Simulation summary

crystal & space group & case & method & remark & result \\
\hline
Co$_4$Fe$_4$NiPt & Amm2, no. 38 & at p = 15 GPa & PET-OMat-S (machine-learned potential) & - & cell volume per atom 10 A^3/atom \\
Nb$_2$Ru$_5$V & Pbam, no. 55 & - & r²SCAN & - & bare intraband plasma frequency ħω_p 3.32 eV; lowest principal unscreened plasma frequency 2.80 eV; position of the lowest plasmon resonance 10.62 eV; solar energy absorption of an opaque layer 39 %; daylight transmittance of a 10 nm film 9 %; width of the energy range where the principal components of Re ε differ in sign 0.00 eV \\
F$_6$KMgRb$_2$ & I4/m, no. 87 & - & HSE06 & - & size of the largest magnetic moment inside any fluorine atomic sphere 0.24 μ_B \\
FeO$_6$SrTe & C2, no. 5 & at T = 600 K & r²SCAN+U & - & median mean free path of heat-carrying phonons 11 nm; κ-weighted median phonon speed 2.9 km/s; median lifetime of heat-carrying phonons 3.9 ps \\
cubic CdSe (100)/cubic ScN (100) interface & - & - & r²SCAN+rVV10 with HSE06 band edges & - & ΔE$_v$ (CdSe relative to ScN) -0.76 eV; ΔE$_c$ (CdSe relative to ScN) -0.29 eV \\
LaMn$_2$O$_{12}$Sr$_3$W$_2$ & P1, no. 1 & - & r²SCAN+U & - & dE_g/dP -15.5 meV/GPa; calculated band-gap deformation potential dE_g/d ln V 2.20 eV; calculated logarithmic volume derivative of the minimum direct bandgap 2.10 eV; volume scaling exponent of the magnetic moment 0.16; hydrostatic bulk modulus 142 GPa \\
AuSn$_5$Te$_4$ & I4/mmm, no. 139 & - & r²SCAN+rVV10 & - & ΔE$_f$ -0.2 eV atom⁻¹ \\
dysprosium sesquioxide (Dy$_2$O$_3$) & Ia$\bar{3}$, no. 206 & interstitial Mo & DD-RSH-CAM & further charges may be stable & E$_{ZPL}$ (hole capture, initial charge +2) 4.08 eV; lattice reorganization energy λ (h⁺ capture, initial q = +2) 1.07 eV; mean phonon energy ħω for hole capture at q = +2 56 meV; Huang–Rhys factor (lower bound) for hole capture in the +2 charge state 19.1; classical hole capture barrier from the configuration coordinate diagram (initial charge +2) 2.12 eV; peak photon energy emitted if hole capture by the +2 charge state is radiative 3.01 eV \\